Calculated properties

## rhombohedral zirconium(I) bromide (ZrBr) in R3̄m, no. 166
r2SCAN+rVV10 results
11 component of the elastic stiffness tensor in Voigt notation: 98.5 GPa
12 component of the elastic stiffness tensor in Voigt notation: 62.8 GPa
13 component of the elastic stiffness tensor in Voigt notation: 12.0 GPa
33 component of the elastic stiffness tensor in Voigt notation: 52.5 GPa
44 component of the elastic stiffness tensor in Voigt notation: 9.5 GPa
14 component of the elastic stiffness tensor in Voigt notation: -0.9 GPa

## CoO2 in Pnnm
r2SCAN+U+rVV10 results
formation enthalpy: -0.89 eV/atom

## orthorhombic Zn₆Mg₅Sr₃ in Immm, no. 71
r²SCAN results
strontium 4d density of states at the Fermi energy per eV per strontium atom: 0.90
zinc 3d density of states at the Fermi energy per eV per zinc atom: 0.006

## cubic SnIrNiHf in F4̄3m, no. 216
r²SCAN results
Drude plasma frequency: 4.20 eV
rms electron group velocity at E_F: 4.23 ×10⁵ m/s
figure of merit ρ_0λ: 12.0 ×10⁻¹⁶ Ω m²

## CuZrF6 in P-1, at 300 K
r²SCAN results
a-axis κ_ph within one 100 nm crystallite: 2.1 W m⁻¹ K⁻¹
grain-interior phonon thermal conductivity parallel to b at 100 nm grain size: 1.7 W m⁻¹ K⁻¹
c-axis κ_ph within one 100 nm crystallite: 2.5 W m⁻¹ K⁻¹

## tetragonal CdMgSi₂As₄ in I4̄, no. 82, vacancy on the silicon sublattice, crystallographic site 2d, (x, y, z) = (0, 0.5, 0.75)
r2SCAN with HSE06 band edges results
remark: further charges may be stable
PL FWHM (300 K, electron capture, initial charge +1): 0.39 eV

## monoclinic SrSiN₂ in P2₁/c, no. 14, carbon on the nitrogen site, 4e (0.28, 0.73, 0.12), under optimal growth conditions for forming this defect
r2SCAN with HSE06 band edges results
defect formation energy at mid-gap: 1.16 eV

## rhombohedral RuNi₃Sc₂ in R3̄m, no. 166
r²SCAN results
Sc 3d orbital occupancy per atom: 1.9
centroid of the occupied Sc 3d PDOS (E_F = 0): -2.30 eV
Ni 3d orbital occupancy per atom: 8.8
centroid of the occupied Ni 3d PDOS (E_F = 0): -2.15 eV
Ru 4d orbital occupancy per atom: 7.6
centroid of the occupied Ru 4d PDOS (E_F = 0): -2.53 eV

## tetragonal Co₄Fe₅ in I4/mmm, no. 139
r²SCAN results
unscreened Drude plasma energy: 6.83 eV
minimum Drude plasma frequency over polarization directions: 6.73 eV
energy of the lowest-lying plasmon: 6.97 eV
plasmonic quality factor −ε_1/ε_2 at 633 nm: 0.10
solar-weighted absorptance of an optically thick sample: 36 %
luminous transmittance of a 10 nm thick film: 26 %

## orthorhombic YLi₅S₄ in Immm, no. 71
r²SCAN results
shear modulus: 27 GPa
elastic modulus (E): 68 GPa

## monoclinic MgPbCa₂Te₄ in P2/m, no. 10
HSE results
calculated minimum direct band gap: 2.64 eV
calculated energy gap including spin-orbit interaction: 2.00 eV
calculated minimum vertical band gap in the presence of SOC: 2.14 eV

## triclinic V₄O₅F₇ in P1, no. 1
r2SCAN+U results
energy offset ΔE to the next same-spin valence band: 0.03 eV

## Pb3SnS4 in Pm, neutral Sn interstitial, 32-atom cell, from the pure elements
rVV10 results
remark: doubtful
ΔE_f: 2.39 eV

## Ag3AsS2Te2 in C2, on the lattice of Ag3SbS2Te2
HSE results
calculated minimum direct band gap: 0.664 eV

## monoclinic Ga₆PN₃Sb₂ in Cm, no. 8
r2SCAN+SOC results
density of electronic states g(E) within roughly 0.4 eV on either side of the Fermi level: 0.202 states/eV per atom

## rhombohedral TiSc₂CaO₆ in R3, no. 146, vacancy on the scandium sublattice, 3a site at x = 0, y = 0, z = 0.72, growth conditions giving the lowest defect formation energy
r2SCAN with HSE06 band edges results
remark: further charges may be stable
charge-state +3 formation energy (E_F at the VB maximum): 1.81 eV
charge-state +2 formation energy (E_F at the VB maximum): 2.27 eV
charge-state +1 formation energy (E_F at the VB maximum): 3.22 eV
charge-state 0 formation energy (E_F at the VB maximum): 4.36 eV
charge-state -1 formation energy (E_F at the VB maximum): 5.96 eV
charge-state -3 formation energy (E_F at the VB maximum): 9.08 eV